First-principles data

formula	symmetry	theory	single-crystal elastic constant C11 [GPa]	single-crystal elastic constant C12 [GPa]	single-crystal elastic constant C13 [GPa]	single-crystal elastic constant C22 [GPa]	single-crystal elastic constant C23 [GPa]	single-crystal elastic constant C33 [GPa]
Ag2CuF6	P21/c	r²SCAN	77.5	61.5	55.5	81.4	55.8	85.8